crystal & space group & method & result \\
\hline
BaZnOS & Cmcm & DFT (r2SCAN) & S_vib(50 K) 12.8 J/(mol K); S_vib(100 K) 41.6 J/(mol K); S_vib(200 K) 90.4 J/(mol K); S_vib(298 K) 124.8 J/(mol K); S_vib(600 K) 190.4 J/(mol K); S_vib(1000 K) 240.8 J/(mol K) \\
CsCl-type LaHg & No. 221 & DFT (r2SCAN) & constant-volume heat capacity at 50 K 37.6 J/(mol K); constant-volume heat capacity at 100 K 46.2 J/(mol K); constant-volume heat capacity at 200 K 48.8 J/(mol K); constant-volume heat capacity at 298 K 49.4 J/(mol K); constant-volume heat capacity at 600 K 49.8 J/(mol K); constant-volume heat capacity at 1000 K 49.8 J/(mol K) \\
Ag₈Au₂Sn & No. 12 & DFT (r2SCAN) & E_hull 28 meV per atom; atomisation energy per atom 3.03 eV atom⁻¹; total DOS at the Fermi energy 0.27 per eV per atom; Sommerfeld constant without mass enhancement 7.0 mJ/(mol K²); theoretical density 11.62 g/cc; formation enthalpy with spin-orbit coupling -0.018 eV atom⁻¹ \\
MoMn & R-3m & DFT (r2SCAN) & E_hull 114 meV per atom; atomisation energy per atom 4.32 eV atom⁻¹; total DOS at the Fermi energy 0.78 per eV per atom; Sommerfeld constant without mass enhancement 3.66 mJ/(mol K²); theoretical density 8.92 g/cc \\